Simulation summary

## Ni2AuIn (No. 225)
DFT-r2SCAN results
R(450 nm): 42 %
R(550 nm): 43 %
R(633 nm): 53 %
R(650 nm): 55 %

## B6AsP5 (P31m), (10-10) surface
DFT-r2SCAN results
E_surf: 1.7 J/m2